DFT results

Within r2SCAN, orthorhombic GaSrBaSi (Amm2, no. 38) is found to have a plasma frequency of 2.01 eV, a rms Fermi velocity of 3.36 ×10⁵ m/s, a resistivity times mean free path of 41.9 ×10⁻¹⁶ Ω m², a lowest plasma frequency of 0.77 eV, a highest plasma frequency of 2.75 eV and a resistivity times mean free path along best axis of 22.0 ×10⁻¹⁶ Ω m².

rhombohedral GaCuMgBa (R3m, no. 160) was studied in r2SCAN, where its plasma frequency equals 3.38 eV, its rms Fermi velocity equals 4.97 ×10⁵ m/s, its resistivity times mean free path equals 24.4 ×10⁻¹⁶ Ω m², its lowest plasma frequency equals 2.68 eV, its highest plasma frequency equals 3.68 eV and its resistivity times mean free path along best axis equals 23.3 ×10⁻¹⁶ Ω m².

monoclinic Ga3Pt2Sc2Ge (Cm, no. 8) was studied in r2SCAN, where its plasma frequency equals 3.56 eV, its rms Fermi velocity equals 5.77 ×10⁵ m/s, its resistivity times mean free path equals 24.2 ×10⁻¹⁶ Ω m², its lowest plasma frequency equals 2.53 eV, its highest plasma frequency equals 4.28 eV and its resistivity times mean free path along best axis equals 17.2 ×10⁻¹⁶ Ω m².

Within r2SCAN, TbCuPb (P63mc) is found to have a plasma frequency of 1.98 eV, a rms Fermi velocity of 5.28 ×10⁵ m/s, a resistivity times mean free path of 75.4 ×10⁻¹⁶ Ω m², a lowest plasma frequency of 1.33 eV, a highest plasma frequency of 2.23 eV and a resistivity times mean free path along best axis of 61.9 ×10⁻¹⁶ Ω m².